Simulation summary

Within DFT (r2SCAN), Mg2ZrSn (space group P4/mmm) is found to have a total spin moment of 0.00 μB/formula unit. Within DFT (r2SCAN), GdAuAl4Ge2 (space group R-3m) (remark: the magnetic order is undecided) is found to have a total spin moment of 7.14 μB/formula unit. ScVSe2Te2 (space group P-6m2) was studied in WC (remark: another spin order may be lower), where its total spin moment equals 1.10 μB/formula unit. Within rev-vdW-DF2, HgMnF6 (space group C2/m) (remark: another spin order may be lower) is found to have a total spin moment of 3.00 μB/formula unit. TlBi12O20 (space group I23) was studied in DFT (r2SCAN), where its total spin moment equals 0.00 μB/formula unit. NpAsTe (space group P4/nmm) was studied in DFT (LDA) (remark: other calculations of this phase find no net moment), where its total spin moment equals 3.54 μB/formula unit. LiB3O2N2 (space group P-4m2) was studied in DFT (r2SCAN), where its total spin moment equals 0.00 μB/formula unit. K2NiF4 (space group I4/mmm) was studied in rSCAN (remark: not the ground state), where its total spin moment equals 2.00 μB/formula unit. Within DFT (r2SCAN), Rb5Cu4O9 (space group Immm) is found to have a total spin moment of 0.00 μB/formula unit. Within DFT (r2SCAN), Fe2As2O7 (space group P21/c) (remark: another spin order may be lower) is found to have a total spin moment of 8.02 μB/formula unit. Within r2SCAN+U, CaNiCo3O8 (space group R-3m) (remark: the magnetic order is undecided) is found to have a total spin moment of 1.00 μB/formula unit. Within r2SCAN+rVV10, SrBi5O9 (space group P1) is found to have a total spin moment of 0.00 μB/formula unit. Within r2SCAN+rVV10, Hf2AlN MAX phase (space group P63/mmc) is found to have a total spin moment of 0.00 μB/formula unit. CrPt2Cu (space group Pmmm) was studied in DFT (r2SCAN), where its total spin moment equals 0.00 μB/formula unit. Within r2SCAN+U, V4O5 (space group P41) (remark: the magnetic order is undecided) is found to have a total spin moment of 0.00 μB/formula unit. Within r2SCAN+U, SrCo2F6 (space group P-31m) (remark: the magnetic order is undecided) is found to have a total spin moment of 6.00 μB/formula unit. Within r2SCAN+rVV10, In4Te3 (space group Pnnm) is found to have a total spin moment of 0.00 μB/formula unit. BaCaRuAlO6 (space group F-43m) was studied in SCAN (remark: not the ground state), where its total spin moment equals 3.0 μB/formula unit. Within revTPSS, Rh4Ga13 (space group C2/m) is found to have a total spin moment of 0.00 μB/formula unit. Within DFT (r2SCAN), Rh6Pd2Zn6Te (space group P-4m2) is found to have a total spin moment of 0.00 μB/formula unit. BaBi (space group P-62m) was studied in DFT (r2SCAN), where its total spin moment equals 0.00 μB/formula unit. Within SCAN, YAlO3 perovskite is found to have a total spin moment of 0.00 μB/formula unit. Sr3ZnN (space group Pm-3m) was studied in DFT (r2SCAN), where its total spin moment equals 0.19 μB/formula unit. Within DFT (r2SCAN), RbTlF4 (space group P21/c) is found to have a total spin moment of 0.00 μB/formula unit.